DFT results

According to r²SCAN, harmonic, Ta3Ru in P4/nmm has an ω_upper/ω_lower of the lowest phonon gap (r2SCAN, 1 if none) of 1, a zero-point energy (ZPE) calculated with r2SCAN of 27.9 meV atom⁻¹ and a vib. entropy (298 K, r2SCAN) of 138.0 J/(mol K).
At the r²SCAN+rVV10, harmonic level, HgGa4Sb4Te in R3m shows an ω_upper/ω_lower of the lowest phonon gap (r2SCAN, 1 if none) of 1.11, a zero-point energy (ZPE) calculated with r2SCAN of 24.9 meV atom⁻¹ and a vib. entropy (298 K, r2SCAN) of 415 J/(mol K).
According to harmonic phonons (r²SCAN, with PBEsol+U's Born charges), NaFeS2 in C2/c has an ω_upper/ω_lower of the lowest phonon gap (r2SCAN, 1 if none) of 1.24, a zero-point energy (ZPE) calculated with r2SCAN of 36.1 meV atom⁻¹, a vib. entropy (298 K, r2SCAN) of 132.4 J/(mol K) and a lattice specific heat at 298 K in the harmonic approximation (r2SCAN) of 90.8 J/(mol K).
According to r²SCAN+rVV10, harmonic, InSn2Te3 in P-3m1 has an ω_upper/ω_lower of the lowest phonon gap (r2SCAN, 1 if none) of 1, a zero-point energy (ZPE) calculated with r2SCAN of 14.9 meV atom⁻¹ and a vib. entropy (298 K, r2SCAN) of 298.8 J/(mol K).
At the r²SCAN+rVV10, harmonic level, Y4S5 in I4/m shows an ω_upper/ω_lower of the lowest phonon gap (r2SCAN, 1 if none) of 1.27, a zero-point energy (ZPE) calculated with r2SCAN of 37.6 meV atom⁻¹ and a vib. entropy (298 K, r2SCAN) of 261.9 J/(mol K).
At the r²SCAN, harmonic level, BiMg2O4 in Fd-3m shows an ω_upper/ω_lower of the lowest phonon gap (r2SCAN, 1 if none) of 1.14, a zero-point energy (ZPE) calculated with r2SCAN of 60.9 meV atom⁻¹ and a vib. entropy (298 K, r2SCAN) of 137.9 J/(mol K).
According to r²SCAN, harmonic, La2Cu15Al2 in R-3m has an ω_upper/ω_lower of the lowest phonon gap (r2SCAN, 1 if none) of 1.28, a zero-point energy (ZPE) calculated with r2SCAN of 28.8 meV atom⁻¹ and a vib. entropy (298 K, r2SCAN) of 667 J/(mol K).
At the r²SCAN+rVV10, harmonic level, AuSb in Fm-3m shows an ω_upper/ω_lower of the lowest phonon gap (r2SCAN, 1 if none) of 1, a zero-point energy (ZPE) calculated with r2SCAN of 16.0 meV atom⁻¹ and a vib. entropy (298 K, r2SCAN) of 98.8 J/(mol K).
At the r²SCAN, harmonic level, Nb2SnB3 in Cmmm shows an ω_upper/ω_lower of the lowest phonon gap (r2SCAN, 1 if none) of 1.67, a zero-point energy (ZPE) calculated with r2SCAN of 72.4 meV atom⁻¹ and a vib. entropy (298 K, r2SCAN) of 114.6 J/(mol K).
At the r²SCAN, harmonic level, Li2MgHfO4 in P-4m2 shows an ω_upper/ω_lower of the lowest phonon gap (r2SCAN, 1 if none) of 1.13, a zero-point energy (ZPE) calculated with r2SCAN of 68.0 meV atom⁻¹ and a vib. entropy (298 K, r2SCAN) of 136.0 J/(mol K).
According to r²SCAN+rVV10, harmonic, boron monosulfide (BS) in P-3m1 has an ω_upper/ω_lower of the lowest phonon gap (r2SCAN, 1 if none) of 1.3, a zero-point energy (ZPE) calculated with r2SCAN of 93.5 meV atom⁻¹ and a vib. entropy (298 K, r2SCAN) of 24.2 J/(mol K).
According to r²SCAN, harmonic, ThPt3 in Pm-3m has an ω_upper/ω_lower of the lowest phonon gap (r2SCAN, 1 if none) of 1, a zero-point energy (ZPE) calculated with r2SCAN of 18.5 meV atom⁻¹ and a vib. entropy (298 K, r2SCAN) of 178.8 J/(mol K).
According to r²SCAN, harmonic, RuIn2 in Fddd has an ω_upper/ω_lower of the lowest phonon gap (r2SCAN, 1 if none) of 1, a zero-point energy (ZPE) calculated with r2SCAN of 24.9 meV atom⁻¹ and a vib. entropy (298 K, r2SCAN) of 114.9 J/(mol K).
According to r²SCAN, harmonic, ZrTa2 in I4/mmm has an ω_upper/ω_lower of the lowest phonon gap (r2SCAN, 1 if none) of 1, a zero-point energy (ZPE) calculated with r2SCAN of 21.4 meV atom⁻¹ and a vib. entropy (298 K, r2SCAN) of 123.3 J/(mol K).
According to r²SCAN, harmonic, cation-ordered orthorhombic zinc titanium nitride (ZnTiN2) (element: Zn) has an ω_upper/ω_lower of the lowest phonon gap (r2SCAN, 1 if none) of 1.18, a zero-point energy (ZPE) calculated with r2SCAN of 72.3 meV atom⁻¹, a vib. entropy (298 K, r2SCAN) of 71.6 J/(mol K), a zinc phonon band centre ωav (r2SCAN) of 169 1/cm, a ⟨F⟩_Zn (r²SCAN) of 134 N/m and a one-dimensional root-mean-square displacement of zinc at 0 K from r2SCAN of 0.0422 angstrom.
According to r²SCAN+rVV10, harmonic, indium monochloride (InCl) in I-42m has an ω_upper/ω_lower of the lowest phonon gap (r2SCAN, 1 if none) of 1, a zero-point energy (ZPE) calculated with r2SCAN of 16.0 meV atom⁻¹ and a vib. entropy (298 K, r2SCAN) of 103.2 J/(mol K). Measurements on InCl (P213) find a standard entropy of 96 J/(mol K).